DFT results

r2SCAN+rVV10 run on WSI4 (I4, tetragonal) finished: net moment = 0.00 μB/atom